Simulation summary

formula, symmetry, case, functional, remark, result
BiSe2, #2, under an applied pressure of 3 GPa, PET-OMat-S+D3(BJ) (machine-learned potential), -, volume per atom 25.8 Å³/atom
Co2PdSn4, #166, -, DFT (PBEsol), -, incompressibility 121 GPa
rutile O2Sn, -, "Cu diffusing interstitially, q = +2, unpaired electrons: 1", RPA+ on HSE06's orbitals, this method missed its lab check, E_mig for diffusion along [0 0 1] 0.28 eV
Sc2S3, P-1, holes, r2SCAN + SOC, -, "S (600 K, doping 1e+18 cm⁻³) 616 μV/K; S (600 K, doping 1e+19 cm⁻³) 419 μV/K; S (600 K, doping 1e+20 cm⁻³) 232 μV/K; S (600 K, doping 1e+21 cm⁻³) 85 μV/K"